Simulation summary

Compound, Symmetry, Functional, Result
Ni3MnSe4, #215, DFT-r2SCAN, energy above hull 106 meV/atom; cohesive energy 3.80 eV/atom; states at Fermi level 0.64 per eV per atom; unenhanced Sommerfeld coefficient 12.00 mJ/(mol K²); density 5.86 g/cm³
NbFe3Al2, C2/m, DFT-r2SCAN, energy above hull 81 meV/atom; cohesive energy 4.79 eV/atom; states at Fermi level 0.62 per eV per atom; unenhanced Sommerfeld coefficient 8.76 mJ/(mol K²); density 6.59 g/cm³
Sr2PtCu3As4, #115, DFT-r2SCAN, energy above hull 110 meV/atom; cohesive energy 3.88 eV/atom; states at Fermi level 0.40 per eV per atom; unenhanced Sommerfeld coefficient 9.4 mJ/(mol K²); density 7.53 g/cm³; formation energy with spin-orbit coupling -0.628 eV/atom
MgAu2Zn4, #166, DFT-r2SCAN, energy above hull 29 meV/atom; cohesive energy 2.32 eV/atom; states at Fermi level 0.26 per eV per atom; unenhanced Sommerfeld coefficient 4.20 mJ/(mol K²); density 9.73 g/cm³; formation energy with spin-orbit coupling -0.272 eV/atom
Ba5Ag2, #15, DFT-r2SCAN, energy above hull 4 meV/atom; cohesive energy 2.42 eV/atom; states at Fermi level 1.01 per eV per atom; unenhanced Sommerfeld coefficient 16.59 mJ/(mol K²); density 4.45 g/cm³
Ca3RhGa3Ge2, #189, DFT-r2SCAN, energy above hull 56 meV/atom; cohesive energy 3.77 eV/atom; states at Fermi level 0.63 per eV per atom; unenhanced Sommerfeld coefficient 13.32 mJ/(mol K²); density 5.32 g/cm³
Ca2InBi2, #194, r2SCAN+rVV10, energy above hull 108 meV/atom; cohesive energy 3.12 eV/atom; states at Fermi level 0.44 per eV per atom; unenhanced Sommerfeld coefficient 5.20 mJ/(mol K²); density 6.51 g/cm³; formation energy with spin-orbit coupling -0.681 eV/atom
Ni3Au5, #65, DFT-r2SCAN, energy above hull 129 meV/atom; cohesive energy 3.76 eV/atom; states at Fermi level 0.67 per eV per atom; unenhanced Sommerfeld coefficient 12.64 mJ/(mol K²); density 16.05 g/cm³; formation energy with spin-orbit coupling 0.107 eV/atom
Mg2Ni3In, #194, DFT-r2SCAN, energy above hull 35 meV/atom; cohesive energy 3.45 eV/atom; states at Fermi level 0.55 per eV per atom; unenhanced Sommerfeld coefficient 7.80 mJ/(mol K²); density 6.30 g/cm³
BaCuAs2, #42, DFT-r2SCAN, energy above hull 62 meV/atom; cohesive energy 3.62 eV/atom; states at Fermi level 0.68 per eV per atom; unenhanced Sommerfeld coefficient 6.40 mJ/(mol K²); density 5.98 g/cm³
Y2Th, #166, DFT-r2SCAN, energy above hull 8 meV/atom; cohesive energy 4.72 eV/atom; states at Fermi level 1.12 per eV per atom; unenhanced Sommerfeld coefficient 7.89 mJ/(mol K²); density 6.99 g/cm³; formation energy with spin-orbit coupling 0.006 eV/atom
Li8CdTl3, #8, DFT-r2SCAN, energy above hull 11 meV/atom; cohesive energy 1.92 eV/atom; states at Fermi level 0.32 per eV per atom; unenhanced Sommerfeld coefficient 9.0 mJ/(mol K²); density 5.77 g/cm³; formation energy with spin-orbit coupling -0.289 eV/atom
Zr2MoRh, #225, DFT-r2SCAN, energy above hull 40 meV/atom; cohesive energy 6.06 eV/atom; states at Fermi level 0.74 per eV per atom; unenhanced Sommerfeld coefficient 7.04 mJ/(mol K²); density 8.86 g/cm³
La3Ni2Ag2Si4, #71, DFT-r2SCAN, energy above hull 41 meV/atom; cohesive energy 4.80 eV/atom; states at Fermi level 0.66 per eV per atom; unenhanced Sommerfeld coefficient 17.3 mJ/(mol K²); density 6.46 g/cm³
La2PdSn2, #12, DFT-r2SCAN, energy above hull 15 meV/atom; cohesive energy 4.64 eV/atom; states at Fermi level 0.58 per eV per atom; unenhanced Sommerfeld coefficient 6.85 mJ/(mol K²); density 7.44 g/cm³; formation energy with spin-orbit coupling -0.945 eV/atom
VCrFe2, #35, DFT-r2SCAN, energy above hull 159 meV/atom; cohesive energy 4.31 eV/atom; states at Fermi level 0.71 per eV per atom; unenhanced Sommerfeld coefficient 6.72 mJ/(mol K²); density 7.56 g/cm³